First-principles data

W2RuPt9 (P4/mmm) by DFT (PBEsol) -> unit cell volume (12 atoms) 179.3 Å³, volume per atom 14.94 Å³